Formula; Symmetry; System; Functional; Remark; Atomic volume [Å³ per atom]
SnV2(P2O7)2; #1; -; r2SCAN+U; -; 12.5
V3O5F; Pc; -; r2SCAN+U; -; 10.2
Li2LaYCu4P4; #164; superlattice with 1/1 periodicity; AM05; -; 15.0
InTe2; C2/m; -; r2SCAN meta-GGA; doubtful: it relaxed to a cell whose proportions differ from the given one's by over 8%; 33.7
MgAlAsSe; #160; -; HSE06 hybrid DFT; -; 24.5
Ca3PdGe3; #12; -; r2SCAN+rVV10; -; 22.3
C12H26N8O10Pt; #2; -; r2SCAN+rVV10; -; 8.8
TlCrSnBr6; #149; -; r2SCAN+U+rVV10; -; 33.5
Na2UTe3; #12; -; r2SCAN+rVV10; -; 31.8
WMo2Cr; #123; -; r2SCAN meta-GGA; -; 14.8
In5GaP4Sb2; C222; -; MACE-MPA-0+D3(BJ) (machine-learned potential); -; 27.6
Ba5Mn5O13; #83; -; PET-OMat-S (machine-learned potential); -; 14.4
GdCu8Cd3Ge4AsTe4Se11; #6; -; r2SCAN+rVV10; -; 24.1
Pd4Si; #65; -; GGA-PBEsol; -; 14.9
Y3Au; Cmcm; -; GGA-PBEsol; -; 27.0
LaSc3S4; #221; -; GGA-PBEsol; -; 19.4